| Compound | System | Theory | Computed energy range of the band gap covered by surface states [eV] | Computed extent of occupied surface states into the band gap [eV] | Computed energy depth to which empty surface states extend into the bandgap [eV] |
|---|---|---|---|---|---|
| YAP (yttrium monoaluminate) | face: (1 2 1) | a search for surface states (r2SCAN) | 1.74 | 0.59 | 1.15 |